crystal, space group, method, unit cell volume (Z = 1) [Å³]
Be4V2O9, P-4, r²SCAN, 160.8